TaRuCoGa (P4/nmm); PBEsol+DMFT; electronic heat capacity coefficient: 5.036 mJ/(mol K²)
Sr<sub>2</sub>Cu<sub>2</sub>CoO<sub>2</sub>Se<sub>2</sub> (I4/mmm, tetragonal); r2SCAN; S<sub>vib</sub>(50 K): 42.3 J/(mol K); S<sub>vib</sub>(100 K): 117.9 J/(mol K); S<sub>vib</sub>(200 K): 235.8 J/(mol K); S<sub>vib</sub>(298 K): 315.9 J/(mol K); S<sub>vib</sub>(600 K): 465.3 J/(mol K); S<sub>vib</sub>(1000 K): 578.7 J/(mol K)
Pt<sub>3</sub>In<sub>4</sub> (R-3m, rhombohedral); r2SCAN; energy above hull (E<sub>hull</sub>): 62 meV atom⁻¹; cohesive energy per atom: 4.36 eV per atom; electronic density of states at the Fermi level N(E<sub>F</sub>): 0.48 per eV per atom; unrenormalized Sommerfeld coefficient γ<sub>0</sub>: 7.84 mJ/(mol K²); density: 11.75 g cm⁻³; DFT+SOC formation energy: -0.528 eV per atom
Sn<sub>5</sub>Bi (P6/mmm, hexagonal); r2SCAN; energy above hull (E<sub>hull</sub>): 148 meV atom⁻¹; cohesive energy per atom: 2.95 eV per atom; electronic density of states at the Fermi level N(E<sub>F</sub>): 0.43 per eV per atom; unrenormalized Sommerfeld coefficient γ<sub>0</sub>: 6.18 mJ/(mol K²); density: 7.72 g cm⁻³; DFT+SOC formation energy: 0.161 eV per atom
LaNiZn<sub>2</sub>Al (Imm2, orthorhombic); r2SCAN; energy above hull (E<sub>hull</sub>): 112 meV atom⁻¹; cohesive energy per atom: 3.42 eV per atom; electronic density of states at the Fermi level N(E<sub>F</sub>): 0.75 per eV per atom; unrenormalized Sommerfeld coefficient γ<sub>0</sub>: 8.85 mJ/(mol K²); density: 6.37 g cm⁻³
HfFeRhTl (F-43m); PBEsol+DMFT; electronic heat capacity coefficient: 3.256 mJ/(mol K²)
TaW<sub>3</sub>Ru<sub>2</sub> (Cmmm, orthorhombic); PBEsol+DMFT; electronic heat capacity coefficient: 16.212 mJ/(mol K²)
Ta<sub>2</sub>CrFe (Fm-3m, cubic); PBEsol+DMFT; electronic heat capacity coefficient: 5.724 mJ/(mol K²)